First-principles data

r²SCAN gives Y3Se2S2 (C2/m, #12) a cell volume V (Z = 2) of 357.8 Å³.
PET-OMATPES (a learned potential that was trained on r2SCAN), at its own relaxed structure and not DFT's predicts that Fe3C-type Pd3Si has a cell volume V (16 atoms) of 233.6 Å³.
HSE gives Be3HgSe4 (P-43m) a cell volume V (8 atoms) of 158.8 Å³.
r²SCAN predicts that Ta2Nb2AsP3 (Pmm2) has a cell volume V (8 atoms) of 129.9 Å³.